First-principles data

| compound | space group | functional | remark | result |
|---|---|---|---|---|
| hexagonal ordered Hf0.5Zr0.5Zn3 | P-6m2, hexagonal | DFT (r2SCAN) | - | Zr quadrupolar coupling magnitude 20.7 MHz; highest-frequency Zr NQR line 6.22 MHz |
| F-43m AlP(110) on I-42d CuAlS2(110), fit 2 | - | r2SCAN+rVV10 | - | interfacial separation energy per unit area 1.89 J m⁻²; d_min across the interface 2.23 Å; potential energy step across the interfacial dipole layer -0.05 eV |
| orthorhombic Cs2ZnMn2TeF6 | C2221, orthorhombic | hybrid DFT (HSE06) | - | mean altermagnetic spin-splitting energy calculated with the HSE06 hybrid functional 0.082 eV |
| orthorhombic La2CoPtGe4 (lanthanum cobalt platinum germanide) | Amm2, orthorhombic | DFT (r2SCAN) | - | calculated Eg (with SOC) 0.00 eV |
| In(110) [I4/mmm]/NaI(100) [Fm-3m] interface | - | r2SCAN+rVV10 | - | minimum atom–atom distance between film and substrate 3.53 Å; dipole potential step across the interface 0.307 eV |
| amorphous Al2O3-SiO2-CaO (31.9 mol% SiO2 and 29.2 mol% CaO, balance Al2O3) | - | r2SCAN+rVV10 | a learned potential made the glass | material density 2.81 g/cm3 |
| orthorhombic Li3CrF6 | - | hybrid DFT (HSE06) | - | max. abs. magnetic moment per Cr atom (within atomic spheres) 2.42 Bohr magnetons |
| tetragonal titanium diantimonide | I4/mcm, tetragonal | DFT (r2SCAN) | metallic, and in good metals electrons carry most of the heat | electronic thermal conductivity κe at room temperature estimated using the Wiedemann-Franz law 14 W/(m K); ratio of bulk modulus to shear modulus 1.71; longitudinal elastic wave velocity (vl) 4.75 km s⁻¹; transverse elastic wave velocity vt 2.73 km s⁻¹; average sound speed v_avg 3.03 km s⁻¹; ΘD 323 K; minimum lattice thermal conductivity κ_min 0.73 W/(m K) |